1. Be3 P4 Se1 Sn2 (P1): DFT-r2SCAN magnetic moment per formula unit 0.00 μB
2. CsCuTiSeS2 (Pnma): r2SCAN+rVV10 magnetic moment per formula unit 0.00 μB
3. Ho2Ag4InAl (P4/mmm): DFT-r2SCAN (remark: 4f moments left out) magnetic moment per formula unit 0.00 μB
4. Fe1 La2 Li1 O6 (R-3): r2SCAN+rVV10 magnetic moment per formula unit 0.00 μB
5. Ce2 Ni2 Zn1 (Immm): DFT-r2SCAN magnetic moment per formula unit 0.00 μB
6. Al1 Be1 Cu1 O3 (R-3m): DFT-r2SCAN magnetic moment per formula unit 0.00 μB
7. Al1 Co2 In1 Mn2 Ni2 (P-4m2): DFT-r2SCAN magnetic moment per formula unit 10.13 μB
8. Ce1 F7 Zr1 (P2₁): r2SCAN+U (remark: the magnetic order is undecided) magnetic moment per formula unit 1.00 μB
9. V3Te4 (C2/m): DFT-r2SCAN (remark: the magnetic order is undecided) magnetic moment per formula unit 7.01 μB
10. Bi2 Mn4 O9 (Pbam): DFT-r2SCAN (remark: another spin order may be lower) magnetic moment per formula unit 16.00 μB
11. Au1 Co2 Sn2 (Pmma): DFT (LDA) magnetic moment per formula unit 0.00 μB
12. chalcopyrite magnesium silicon arsenide (I-42d): r2SCAN+rVV10 magnetic moment per formula unit 0.00 μB
13. O3 P1 Sn1 (P2₁/c): DFT-r2SCAN magnetic moment per formula unit 0.00 μB
14. Hf3 S6 Sr1 (C2/m): DFT-r2SCAN magnetic moment per formula unit 0.00 μB
15. cobalt diboride (Pnma): DFT-r2SCAN magnetic moment per formula unit 0.00 μB
16. Cu1 Zr2 (C2/m): DFT-r2SCAN magnetic moment per formula unit 0.00 μB
17. Ni3 Rh3 Se8 (R-3m): DFT-r2SCAN magnetic moment per formula unit 0.00 μB
18. Cl1 H2 Lu1 O2 (P2₁/m): r2SCAN+rVV10 magnetic moment per formula unit 0.00 μB
19. Cu1 La5 Mg4 (P4/mmm): DFT-r2SCAN magnetic moment per formula unit 0.35 μB
20. Hg3 Mg1 S4 (I-42m): DFT-HSE06 magnetic moment per formula unit 0.00 μB
21. As2 O8 S1 (Cc): r2SCAN+rVV10 magnetic moment per formula unit 0.00 μB
22. wurtzite magnesium telluride: DFT-r2SCAN magnetic moment per formula unit 0.00 μB
23. TaNiB2 (Pnma): DFT-r2SCAN magnetic moment per formula unit 0.00 μB
24. rhombohedral neodymium oxyfluoride (R-3m): optB86b-vdW+U (remark: other calculations of this phase find no net moment) magnetic moment per formula unit 3.0 μB
25. HfCo2Cu (P4/mmm): DFT-HSE06 magnetic moment per formula unit 0.92 μB
26. Ag1 O8 Sc1 W2 (P2/c): DFT-r2SCAN magnetic moment per formula unit 0.00 μB
27. mitrofanovite Pt₃Te₄: r2SCAN+rVV10 magnetic moment per formula unit 0.00 μB
28. Al2 Cl1 Cu1 Te3 (Cm): HSE06+D3 magnetic moment per formula unit 0.00 μB
29. Cu2 Ge1 Mo1 O6 (P-1): DFT-r2SCAN magnetic moment per formula unit 0.00 μB
30. Ti2Nb7Ag3Cd4 (P4/mmm): DFT-r2SCAN magnetic moment per formula unit 0.00 μB
31. TiNb3S6 (P63/mcm): r2SCAN+rVV10 (remark: the magnetic order is undecided) magnetic moment per formula unit 1.01 μB
32. B1 Fe4 Lu1 (P6/mmm): DFT-r2SCAN magnetic moment per formula unit 8.39 μB